| crystal | space group | theory | remark | result |
|---|---|---|---|---|
| VAlCe₃S₇ | P6₃ | DFT-r2SCAN | - | cell volume 537.1 Å³; number of formula units Z 2 |
| MoTe | P6₃/m | r²SCAN+rVV10 | - | unit-cell volume (36 atoms) 947.2 Å³; volume per atom 26.31 Å³ |
| Sn₃As₂Se₃S₃ | P1 | DFT-r2SCAN | - | cell volume (11 atoms) 299.1 Å³; volume per atom 27.19 Å³ |
| LiSc2Cl6 | C2/c | DFT-r2SCAN | - | volume of the unit cell (Z = 4) 865.1 Å³; volume per atom 24.03 Å³ |
| Mg₃SiO | Imma | MACE-MPA-0 (machine-learned potential) | doubtful | unit cell volume 308.9 Å³; number of atoms in the cell 20; volume per atom 15.44 Å³ |
| zinc-blende ZnS | - | DFT (LDA) | - | unit-cell volume (8 atoms) 147.9 Å³; volume per atom 18.49 Å³ |
| Al₂PSb | R3m | DFT-PBE | - | volume of the conventional unit cell (hexagonal axes, 12 atoms) 302.8 Å³ |
| Hf2PdO | Cmcm | BEEF-vdW | - | unit cell volume (Z = 4) 245.1 Å³ |
| Rb2ZnCl4 | I4/mmm | BEEF-vdW | - | unit-cell volume (14 atoms) 424.2 Å³ |
| MgO (magnesium monoxide) | P4/mmm | vdW-DF2 | - | conventional cell volume 31.85 Å³; number of atoms in the cell 2; volume per atom 15.93 Å³ |
| SnMg₂GeO₆ | R3 | DFT-r2SCAN | - | cell volume V (hexagonal axes) 313.8 Å³; number of formula units Z 3 |
| AlInAsSb | Pmmn | MACE-MPA-0 (machine-learned potential) | - | conventional cell volume 187.6 Å³; number of formula units Z 2 |
| CsCl-type YIn | - | PET-MAD-S 1.6 (machine-learned potential) | - | cell volume V (Z = 1) 52.96 Å³ |
| Zn5Tl2S8 | I-4m2 | PET-OMat-S (machine-learned potential) | - | unit-cell volume 684.4 Å³; number of atoms in the cell 30 |
| IrB₂ (iridium diboride) | Pmmn | DFT-r2SCAN | - | unit-cell volume 57.47 Å³; number of formula units Z 2; volume per atom 9.579 Å³ |
| Zn₄Sr₂Ba₂Si₃Ge | I4mm | PET-OMAD-S (machine-learned potential) | - | cell volume V 567.8 Å³; number of atoms in the cell 24 |
| Nd₄O₉ | C2/m | r²SCAN+rVV10 | - | cell volume V 382.2 Å³; number of formula units Z 2 |
| BiVLi₂O₆ | R3 | DFT-PBEsol | - | cell volume (hexagonal axes, 30 atoms) 330.4 Å³; volume per atom 11.01 Å³ |
| Ni4SiGe3 | Pm | DFT-PBEsol | - | unit cell volume 102.3 Å³; number of formula units Z 1 |
| chromium germanium carbide MAX phase | P6₃/mmc | B3LYP | - | unit cell volume (8 atoms) 102.0 Å³ |
| Sc₂O₃ (scandium sesquioxide) | R3̄c | DFT-PBE | - | volume of the conventional unit cell (hexagonal axes) 357.4 Å³; number of atoms in the cell 30 |
| Al₅In₂N₄As₃ | Cm | DFT-HSE06 | - | cell volume V 447.7 Å³; number of formula units Z 2 |
| InGaSe3 | P63/mmc | DFT-PBEsol | - | unit-cell volume 246.1 Å³; number of formula units Z 2; volume per atom 24.61 Å³ |
| MgBa₂As₂ | Ibam | DFT-HSE06 | - | unit-cell volume (20 atoms) 638.9 Å³ |